According to r²SCAN, Co$_2$La$_4$Ca (#2) has a main component V$_{zz}$ of the EFG tensor at Ca of -1.47 ×10²¹ V/m², a η$_Q$(Ca) of 0.39, a modulus of the calcium nuclear quadrupole coupling e²Qq/h of 1.45 MHz, a highest zero-field quadrupole resonance frequency of the Ca nuclei of 0.307 MHz, a main component V$_{zz}$ of the EFG tensor at Co of 10.8 ×10²¹ V/m² and a η$_Q$(Co) of 0.19.
At the r2SCAN+U level, VNiO$_3$ (#2) shows a main component V$_{zz}$ of the EFG tensor at Ni of -3.62 ×10²¹ V/m², a η$_Q$(Ni) of 0.29, a modulus of the nickel nuclear quadrupole coupling e²Qq/h of 14.2 MHz, a highest zero-field quadrupole resonance frequency of the Ni nuclei of 7.19 MHz, a main component V$_{zz}$ of the EFG tensor at V of 4.60 ×10²¹ V/m² and a η$_Q$(V) of 0.55.
At the r²SCAN level, PtCo$_3$Sc$_2$ (#166) shows a main component V$_{zz}$ of the EFG tensor at Sc of 0.58 ×10²¹ V/m², a η$_Q$(Sc) of 0.00, a modulus of the scandium nuclear quadrupole coupling e²Qq/h of 3.07 MHz, a highest zero-field quadrupole resonance frequency of the Sc nuclei of 0.658 MHz, a main component V$_{zz}$ of the EFG tensor at Co of -3.99 ×10²¹ V/m² and a η$_Q$(Co) of 0.64.
At the r²SCAN level, ZnCaGeO$_4$ (#63) shows a main component V$_{zz}$ of the EFG tensor at Ca of 2.37 ×10²¹ V/m², a η$_Q$(Ca) of 0.78, a modulus of the calcium nuclear quadrupole coupling e²Qq/h of 2.33 MHz, a highest zero-field quadrupole resonance frequency of the Ca nuclei of 0.468 MHz, a main component V$_{zz}$ of the EFG tensor at Zn of -6.68 ×10²¹ V/m² and a η$_Q$(Zn) of 0.88.